Calculated properties

Q: What does r2SCAN meta-GGA give for RbNa2Bi [Pmmn]?
A: The E_form is -0.50 eV/atom.

Task: estimate the r2SCAN+rVV10 result for the TiO₂(101) [I4₁/amd]/trigonal SiO₂(101̄0) interface.
Answer: shortest nearest-neighbour distance across the interface 1.63 Å and interface dipole potential step ΔV -2.46 eV

Task: estimate the r2SCAN meta-GGA result for LaMgZn [Pmma].
Answer: shear modulus G 18.6 GPa, elastic modulus 48.3 GPa, Poisson's ratio 0.30, theoretical density 4.98 g/cm^3, bulk modulus −V(∂P/∂V) 38.9 GPa and elastic anisotropy index Aᵁ 0.74

Task: estimate the HSE06 hybrid DFT result for the sulfur-tin pair (S_Si–Sn_Si) in Si.
Answer: E_bind for S_Si[+2] + Sn_Si[0] -> (S_Si–Sn_Si)[+2] (> 0 is attractive) 0.45 eV, E_bind for S_Si[+1] + Sn_Si[0] -> (S_Si–Sn_Si)[+1] (> 0 is attractive) 0.37 eV and E_bind for S_Si[0] + Sn_Si[0] -> (S_Si–Sn_Si)[0] (> 0 is attractive) 0.32 eV

Task: estimate the r2SCAN meta-GGA result for CoGa₂Zr [Cmcm].
Answer: elastic stiffness constant C11 245 GPa, elastic stiffness constant C12 86.1 GPa, elastic stiffness constant C13 145 GPa, elastic stiffness constant C22 256 GPa, elastic stiffness constant C23 83.2 GPa and elastic stiffness constant C33 220 GPa

Task: estimate the r2SCAN meta-GGA result for AsIn₈ [I4/mmm].
Answer: bare conduction-electron plasma energy Ep 6.62 eV, minimum unscreened plasma energy over polarizations 6.33 eV, lowest bulk plasmon energy 11.12 eV, plasmonic figure of merit −ε′/ε″ at 633 nm 1.4, αs (opaque sample) 16 % and daylight transmittance of a 10 nm film 13 %

Q: What does HSE06 hybrid DFT give for oxygen vacancy hopping in rhombohedral FOY (q=+2) (remark: not checked against measurements)?
A: The migration barrier for a nearest-neighbor hop of 2.78 Å is 0.82 eV.

Q: What does r2SCAN meta-GGA give for Ni₆Pt₅W [Immm]?
A: The average volume per atom is 13.0 A^3/atom.

Task: estimate the r2SCAN+rVV10 result for R-3m TlBiS2(10-14) on F-43m InP(100), fit 4.
Answer: interface separation energy 0.811 J/m^2, shortest nearest-neighbour distance across the interface 2.68 Å and interface dipole potential step ΔV -0.689 eV

Q: What does PET-OMat-S (machine-learned potential) give for Co₇Pd₂ [P3̄1m]?
A: The elastic stiffness constant C44 is 76.91 GPa, the Poisson's ratio (Hill) is 0.276, the polycrystalline longitudinal sound velocity is 5.359 km s⁻¹, the polycrystalline transverse sound velocity is 2.982 km s⁻¹ and the ΘD (elastic) is 432.1 K.

Task: estimate the r2SCAN meta-GGA result for NSn₃V₂Zr₃ [P6₃/mcm].
Answer: theoretical density 7.64 g/cm^3, E_compound − E_competing phases -51 meV per atom, cohesive energy 5.34 eV/atom and density of states at the Fermi level 0.57 per eV per atom

Task: estimate the r2SCAN meta-GGA result for CrFeRh [I4mm].
Answer: interband ε2 at 0.5 eV 26, interband ε2 at 0.75 eV 38, interband ε2 at 1 eV 53, interband ε2 at 1.25 eV 41, interband ε2 at 1.5 eV 44 and interband ε2 at 2 eV 37